DFT results

We ran r2SCAN on CuO6Se2Zn (No. 14) and found that its second-order elastic constant C11 is 101 GPa, its second-order elastic constant C12 is 27.3 GPa, its second-order elastic constant C13 is 47.1 GPa, its second-order elastic constant C22 is 129 GPa, its second-order elastic constant C23 is 43.3 GPa and its second-order elastic constant C33 is 124 GPa.

We ran r²SCAN+rVV10 and r²SCAN on AuPS2 (No. 6) and found that its second-order elastic constant C44 is 11.0 GPa, its second-order elastic constant C55 is 12.5 GPa, its second-order elastic constant C66 is 5.0 GPa, its second-order elastic constant C15 is -8.3 GPa, its second-order elastic constant C25 is -1.2 GPa and its second-order elastic constant C35 is 1.1 GPa.

We ran r²SCAN+U on V2Si2O7 (P-1) and found that its second-order elastic constant C11 is 282 GPa, its second-order elastic constant C12 is 152 GPa, its second-order elastic constant C13 is 120 GPa, its second-order elastic constant C22 is 309 GPa, its second-order elastic constant C23 is 120 GPa and its second-order elastic constant C33 is 244 GPa.

When Co3NiO8 (No. 166) is calculated with r²SCAN+U+rVV10, the second-order elastic constant C11 is 356 GPa, the second-order elastic constant C12 is 97.8 GPa, the second-order elastic constant C13 is 22.4 GPa, the second-order elastic constant C33 is 51.5 GPa, the second-order elastic constant C44 is 11.3 GPa and the second-order elastic constant C14 is 4.1 GPa.

We ran r²SCAN+rVV10 on C20H14CdN16S2 (No. 2) and found that its second-order elastic constant C45 is 1.2 GPa, its second-order elastic constant C46 is 0.8 GPa and its second-order elastic constant C56 is 2.9 GPa.

We ran r2SCAN on AuRu2Ti3 (No. 123) and found that its second-order elastic constant C11 is 341 GPa, its second-order elastic constant C12 is 106 GPa, its second-order elastic constant C13 is 161 GPa, its second-order elastic constant C33 is 231 GPa, its second-order elastic constant C44 is 77.9 GPa and its second-order elastic constant C66 is 64.4 GPa.

We ran r2SCAN on CoIrCuSi (F-43m) and found that its second-order elastic constant C11 is 293 GPa, its second-order elastic constant C12 is 195 GPa and its second-order elastic constant C44 is 104 GPa.

When Ba2TiO3(TeO3) (R3) is calculated with r2SCAN, the second-order elastic constant C11 is 137 GPa, the second-order elastic constant C12 is 58.1 GPa, the second-order elastic constant C13 is 37.8 GPa, the second-order elastic constant C33 is 86.2 GPa, the second-order elastic constant C44 is 17.9 GPa and the second-order elastic constant C14 is 18.3 GPa.

We ran r2SCAN on Al5Pt11 (No. 10) and found that its second-order elastic constant C44 is 112 GPa, its second-order elastic constant C55 is 65.4 GPa, its second-order elastic constant C66 is 119 GPa, its second-order elastic constant C15 is -0.5 GPa, its second-order elastic constant C25 is -6.0 GPa and its second-order elastic constant C35 is -2.6 GPa.

We ran r2SCAN on MgRh2Zn2 (No. 127) and found that its second-order elastic constant C11 is 194 GPa, its second-order elastic constant C12 is 117 GPa, its second-order elastic constant C13 is 116 GPa, its second-order elastic constant C33 is 235 GPa, its second-order elastic constant C44 is 81.7 GPa and its second-order elastic constant C66 is 43.9 GPa.

We ran r²SCAN+rVV10 on C14H8CuN6O2 (No. 2) and found that its second-order elastic constant C11 is 24.3 GPa, its second-order elastic constant C12 is 18.7 GPa, its second-order elastic constant C13 is 9.0 GPa, its second-order elastic constant C22 is 24.3 GPa, its second-order elastic constant C23 is 5.9 GPa and its second-order elastic constant C33 is 39.1 GPa.

We ran r²SCAN+rVV10 on NiAs-type ILa and found that its second-order elastic constant C11 is 82.6 GPa, its second-order elastic constant C12 is 27.0 GPa, its second-order elastic constant C13 is 31.6 GPa, its second-order elastic constant C33 is 85.8 GPa and its second-order elastic constant C44 is 48.2 GPa.